Computed values

The 193Ir Mössbauer spectrum of La3NiIr (space group C2/m) was studied in r²SCAN, where its isomer shift against Ir metal (Ir) equals 3.41 mm/s. Within r²SCAN, the 193Ir Mössbauer spectrum of monoclinic GaIr2Zn3 (space group C2/c) is found to have an isomer shift against Ir metal (Ir) of -0.08 mm/s. The 193Ir Mössbauer spectrum of orthorhombic IrNiRu (space group Ama2) was studied in r²SCAN, where its isomer shift against Ir metal (Ir) equals 0.88 mm/s. The 193Ir Mössbauer spectrum of hexagonal B2ErIr3 (space group P6/mmm) was studied in r²SCAN, where its isomer shift against Ir metal (Ir) equals 0.02 mm/s. Within r²SCAN, the 193Ir Mössbauer spectrum of cubic Fe7Ir (space group Im-3m) is found to have an isomer shift against Ir metal (Ir) of 1.17 mm/s and a quadrupole splitting (Ir) of 0.00 mm/s. Within r²SCAN, the 193Ir Mössbauer spectrum of YIr4Ge6 (space group I-42m) is found to have an isomer shift against Ir metal (Ir) of -0.22 mm/s.